formula	symmetry	functional	hyperbolic spectral bandwidth Δ(ħω) [eV]	average interband ε₂ between 800 and 2500 nm
Ba$_4$SI$_4$	C2/m	r2SCAN+rVV10	0.05	5.2
Zr$_2$Ta$_3$Ir	P6$_3$/mmc	r²SCAN	0.00	43
ZrAgB	R3m	r²SCAN	0.00	53
Sc$_2$TiRh$_3$	P4/mmm	r²SCAN	0.00	36
SrYZn$_4$	P6/mmm	r²SCAN	0.00	26
Mg$_3$HfPt$_2$	Pmc2$_1$	r²SCAN	0.00	50
LaMgAl	Imma	r²SCAN	0.00	44
HfRh$_6$Sb	P4/mmm	r²SCAN	0.00	44
La2In8Ga	P4/mmm	r²SCAN	0.00	59
SrBi$_2$Cu$_2$O$_4$Se$_2$	I4/mmm	r2SCAN+rVV10	0.18	6.8
YFeNi$_4$	Cmmm	r²SCAN	0.00	49
Ta$_3$Nb$_2$Mo	P2$_1$/m	r²SCAN	0.00	50
Mg4AuIn3	P4/mmm	r²SCAN	0.00	35
PdAu2Zn6	C2/m	r²SCAN	0.00	34
Zr$_2$CO	C2/c	r²SCAN	0.00	32
PdSbTe$_4$	P2/m	r2SCAN+rVV10	0.00	63
NdPt$_2$Ge$_2$	I4/mmm	r²SCAN	0.00	29
NiScS$_2$	P3m1	r²SCAN	0.10	5.1
MgAg$_4$Ga$_4$	C2/m	r²SCAN	0.00	58
RuPd$_4$Al$_5$	P4/mmm	r²SCAN	0.00	27
Y$_2$Pd$_3$CuGa$_4$	P-4m2	r²SCAN	0.00	36
Y$_2$RhPtGa$_4$	Amm2	r²SCAN	0.00	23
Pd2ZnIn	P4/mmm	r²SCAN	0.00	14
CaPdPtAl5	Imm2	r²SCAN	0.00	36